When CoNi$_{8}$Ir$_{2}$ (space group C2/m) is calculated with r2SCAN meta-GGA, the distance to the convex hull is 27 meV atom⁻¹, the E$_{coh}$ is 5.10 eV/atom, the electronic DOS g(E$_{F}$) is 1.01 per eV per atom, the unenhanced Sommerfeld coefficient γ is 26.2 mJ/(mol K²), the crystallographic density D$_{x}$ is 12.13 g/cm³ and the formation energy with SOC is 0.010 eV/atom.
When La$_{2}$AgZn$_{16}$ (space group R3m) is calculated with r2SCAN meta-GGA, the distance to the convex hull is 1 meV atom⁻¹, the E$_{coh}$ is 2.09 eV/atom, the electronic DOS g(E$_{F}$) is 0.30 per eV per atom, the unenhanced Sommerfeld coefficient γ is 13.5 mJ/(mol K²) and the crystallographic density D$_{x}$ is 7.60 g/cm³.